[r²SCAN+U] Ca2FeOsO6 (Pna21): average volume per atom = 11.4 Å³ per atom
[r²SCAN+rVV10] K2Zn21Se22 (P-4m2): average volume per atom = 22.8 Å³ per atom